CoBO3 (R-3c), Be_{B}, μi fixed by the host's decomposition phases; r2SCAN with HSE06 band edges; defect formation energy of the -1 charge state for EF at the valence band edge: 3.61 eV
1T-ZrS2, P_{S}, defect formation energy minimized over growth conditions; r2SCAN+rVV10 with HSE06 band edges; defect formation energy of the +3 charge state for EF at the valence band edge: -0.52 eV; defect formation energy of the +2 charge state for EF at the valence band edge: 1.10 eV; defect formation energy of the +1 charge state for EF at the valence band edge: 1.59 eV; defect formation energy of the 0 charge state for EF at the valence band edge: 2.00 eV; defect formation energy of the -1 charge state for EF at the valence band edge: 2.53 eV
B1 BaSe, Sr_{Ba}, defect formation energy minimized over growth conditions; r2SCAN+rVV10 with HSE06 band edges; defect formation energy of the +2 charge state for EF at the valence band edge: 0.76 eV; defect formation energy of the 0 charge state for EF at the valence band edge: 0.02 eV
Li4Ca2MgSi2N6 (C2/m), V_{Mg}, defect formation energy minimized over growth conditions; r2SCAN with HSE06 band edges; defect formation energy of the +1 charge state for EF at the valence band edge: 4.94 eV; defect formation energy of the -1 charge state for EF at the valence band edge: 5.04 eV; defect formation energy of the -2 charge state for EF at the valence band edge: 6.61 eV
β-Ga2O3 (C2/m), S_{O}, 4i site, fractional coordinates 0.16, 0, 0.61, growth regime where this defect forms most readily; r2SCAN with HSE06 band edges (remark: further charges may be stable); defect formation energy of the +4 charge state for EF at the valence band edge: -3.75 eV; defect formation energy of the +3 charge state for EF at the valence band edge: -2.24 eV; defect formation energy of the +2 charge state for EF at the valence band edge: -1.60 eV; defect formation energy of the +1 charge state for EF at the valence band edge: 0.11 eV; defect formation energy of the 0 charge state for EF at the valence band edge: 1.31 eV
MgMoTeO6 (P2_12_12), F_{O}, growth environment most conducive to this defect, lattice site 4c (0.22, 0.67, 0.11); r2SCAN+rVV10 with HSE06 band edges; defect formation energy of the +1 charge state for EF at the valence band edge: -1.68 eV; defect formation energy of the 0 charge state for EF at the valence band edge: 1.59 eV; defect formation energy of the -1 charge state for EF at the valence band edge: 5.08 eV
Au(SeO3)Cl (P-1), V_{Cl}, 2i site at (0.27, 0.2, 0.43), in equilibrium with the host's decomposition products; r2SCAN+rVV10 with HSE06 band edges (remark: further charges may be stable); defect formation energy of the +1 charge state for EF at the valence band edge: 0.42 eV; defect formation energy of the 0 charge state for EF at the valence band edge: 1.33 eV
BiO2 (C2/c), N_{O}, 8f (0.18, 0.44, 0.66), at equilibrium with the competing phases the host would decompose into; r2SCAN with HSE06 band edges (remark: further charges may be stable); defect formation energy of the +1 charge state for EF at the valence band edge: 3.86 eV; defect formation energy of the -1 charge state for EF at the valence band edge: 7.33 eV
wurtzite-derived MgGeN2, Fe_{Mg}, defect formation energy minimized over growth conditions; r2SCAN with HSE06 band edges; defect formation energy of the +3 charge state for EF at the valence band edge: 0.25 eV; defect formation energy of the +2 charge state for EF at the valence band edge: -0.30 eV; defect formation energy of the +1 charge state for EF at the valence band edge: -0.33 eV; defect formation energy of the 0 charge state for EF at the valence band edge: 1.93 eV; defect formation energy of the -1 charge state for EF at the valence band edge: 6.38 eV
AuAsOS (P21), O vacancy, site 2a at 0.08 -0.08 0.47, in the growth that favours it most; r2SCAN with HSE06 band edges (remark: further charges may be stable); defect formation energy of the +2 charge state for EF at the valence band edge: 0.11 eV; defect formation energy of the +1 charge state for EF at the valence band edge: 0.41 eV; defect formation energy of the 0 charge state for EF at the valence band edge: 1.05 eV
Ba2Mg(BO3)2 (R-3m), N on O's site, in the growth that favours it most; r2SCAN with HSE06 band edges; defect formation energy of the +1 charge state for EF at the valence band edge: 1.32 eV; defect formation energy of the 0 charge state for EF at the valence band edge: 2.14 eV; defect formation energy of the -1 charge state for EF at the valence band edge: 4.91 eV
InAlO3 (P6_3/mmc), Si_{Al}, defect formation energy minimized over growth conditions; r2SCAN with HSE06 band edges; defect formation energy of the +1 charge state for EF at the valence band edge: -1.96 eV; defect formation energy of the 0 charge state for EF at the valence band edge: 2.05 eV
NH4ScAs2O7 (P2_1/c), Si_{As}, position 4e, fractional coordinates 0.13, 0.59, 0.83, with the crystal's decomposition phases as atomic reservoirs; r2SCAN with HSE06 band edges (remark: The perfect crystal gains by a distortion that a defect or a carrier set off in another calculation, so it is probably unstable at 0 K, and these numbers are for the undistorted form); defect formation energy of the +1 charge state for EF at the valence band edge: 2.05 eV; defect formation energy of the 0 charge state for EF at the valence band edge: 2.30 eV; defect formation energy of the -1 charge state for EF at the valence band edge: 3.87 eV
Cu2CdGeSe2S2 (C2), V_{Ge}, defect formation energy minimized over growth conditions; r2SCAN with HSE06 band edges; defect formation energy of the -2 charge state for EF at the valence band edge: 5.24 eV; defect formation energy of the -4 charge state for EF at the valence band edge: 8.09 eV
CdZn4Te4S (Imm2), V_{Zn}, Wyckoff position 4d (0, 0.2, 0.05), growth conditions most favorable for the defect; r2SCAN+rVV10 with HSE06 band edges (remark: further charges may be stable); defect formation energy of the +3 charge state for EF at the valence band edge: 2.25 eV; defect formation energy of the +2 charge state for EF at the valence band edge: 1.88 eV; defect formation energy of the +1 charge state for EF at the valence band edge: 1.95 eV; defect formation energy of the 0 charge state for EF at the valence band edge: 1.95 eV; defect formation energy of the -1 charge state for EF at the valence band edge: 2.15 eV; defect formation energy of the -2 charge state for EF at the valence band edge: 2.66 eV
Tl2HfSe3 (P2_1/m), N_{Se}, Wyck. 2e, frac. coords 0.69 0.25 0.01, defect's lowest-energy growth limit; r2SCAN+rVV10 with HSE06 band edges; defect formation energy of the 0 charge state for EF at the valence band edge: 1.05 eV; defect formation energy of the -1 charge state for EF at the valence band edge: 1.05 eV